SiAsPS6 in Cc by r2SCAN+rVV10 => conventional cell volume 861.5 Å³, number of atoms in the cell 36
LuYAl2O6 in Pmn21, no. 31 by LDA => volume of the unit cell (20 atoms) 194.4 Å³
trifluorosulfonium tetrafluoroborate in Pnma, no. 62 by optB86b-vdW => volume of the conventional unit cell 464.0 Å³, number of atoms in the cell 36
SrAl2Sb2O7 in R32, no. 155 by r2SCAN => cell volume (hexagonal axes, Z = 3) 581.0 Å³